{"compound": "MgCrF6", "space_group": "R-3", "method": "Boltzmann equation in r2SCAN+U", "share of the lattice thermal conductivity that is tunnelling between modes at 300 K by the Boltzmann equation in r2SCAN+U [%]": 6.65, "mean width of the phonons, as a share of their frequency, at 300 K by the Boltzmann equation in r2SCAN+U [%]": 2.49}
{"compound": "SrCoF5", "space_group": "P2_1/c, No. 14", "method": "Boltzmann equation in r2SCAN+U", "share of the lattice thermal conductivity that is tunnelling between modes at 300 K by the Boltzmann equation in r2SCAN+U [%]": 50.44, "mean width of the phonons, as a share of their frequency, in r2SCAN+U at 300 K [%]": 5.4}